Formula & Symmetry & Functional & Result \\
\hline
Cs2KSb2 & C2/c & r²SCAN+rVV10 & nearest neighbours (Sb–Sb) 2.78 Å; nearest neighbours (K–Sb) 3.60 Å; nearest neighbours (Cs–Sb) 3.91 Å \\
ytterbium magnesium silicide Yb$_{2}$MgSi$_{2}$ & P4/mbm, #127 & r²SCAN & nearest neighbours (Si–Si) 2.37 Å; nearest neighbours (Mg–Si) 2.86 Å; nearest neighbours (Yb–Si) 2.98 Å \\
Hf$_{2}$GaAl intermetallic & Amm2, #38 & r²SCAN & nearest neighbours (Ga–Al) 2.58 Å; nearest neighbours (Hf–Ga) 2.82 Å; nearest neighbours (Hf–Al) 2.83 Å \\
scandium sulfide Sc$_{4}$S & R$\bar{3}$m, #166 & r²SCAN & nearest neighbours (Sc–S) 2.55 Å; nearest neighbours (Sc–Sc) 3.28 Å \\